1. KPu2F8 (space group C2/m): r²SCAN+U average partial charge on potassium by Bader partitioning 0.92 e, average partial charge on plutonium by Bader partitioning 2.62 e, average partial charge on fluorine by Bader partitioning -0.77 e
2. Hg2PdNpO6 (space group C2/m, #12): r²SCAN+U average partial charge on mercury by Bader partitioning 1.08 e, average partial charge on palladium by Bader partitioning 0.99 e, average partial charge on neptunium by Bader partitioning 2.82 e, average partial charge on oxygen by Bader partitioning -0.99 e